Computed values

Formula, Theory, Remark, Hole barrier from the lower sheet into the upper [eV]
CdBr₂/SnS heterobilayer, r2SCAN+rVV10 with HSE06 band edges, this method failed a lab check: barrier for holes, 2.85
PtS₂/BiBrTe heterobilayer, r2SCAN+rVV10 with HSE06 band edges, this method failed a lab check: barrier for holes, 0.899
MoSi2N4 on WSTe, r2SCAN+rVV10 with HSE06 band edges, this method failed a lab check: barrier for holes, 1.425
Sb₂Te₃/BiOI heterobilayer, r2SCAN+rVV10 with HSE06 band edges, this method failed a lab check: barrier for holes, -1.653
HgI₂/GaSe heterobilayer, r2SCAN+rVV10 with HSE06 band edges, this method failed a lab check: barrier for holes, 0.095
GeSe/HgI₂ heterobilayer, r2SCAN+rVV10 with HSE06 band edges, this method failed a lab check: barrier for holes, -1.434
WS₂/ZrS₂ heterobilayer, r2SCAN+rVV10 with HSE06 band edges, this method failed a lab check: barrier for holes, -1.12
GaGeTe/SnSe heterobilayer, r2SCAN+rVV10 with HSE06 band edges, this method failed a lab check: barrier for holes, 0.675
CF/GaSe heterobilayer, r2SCAN+rVV10 with HSE06 band edges, this method failed a lab check: barrier for holes, 2.63
PtTeSe/phosphorene heterobilayer, r2SCAN+rVV10 with HSE06 band edges, this method failed a lab check: barrier for holes, 0.175
MoₓW₁₋ₓTe₂ (x = 0.5)/PtSeS heterobilayer, r2SCAN+rVV10 with HSE06 band edges, this method failed a lab check: barrier for holes, -1.646
InOBr/CdPSe₃ heterobilayer, r2SCAN+rVV10 with HSE06 band edges, this method failed a lab check: barrier for holes, 1.74
GeH on MoS2, r2SCAN+rVV10 with HSE06 band edges, this method failed a lab check: barrier for holes, -1.14
WSi2N4 on MoS2, r2SCAN+rVV10 with HSE06 band edges, this method failed a lab check: barrier for holes, -0.534
ZnPS3 on WSe2, r2SCAN+rVV10 with HSE06 band edges, this method failed a lab check: barrier for holes, 1.530
SnSe/ZnPS₃ heterobilayer, r2SCAN+rVV10 with HSE06 band edges, this method failed a lab check: barrier for holes, -2.078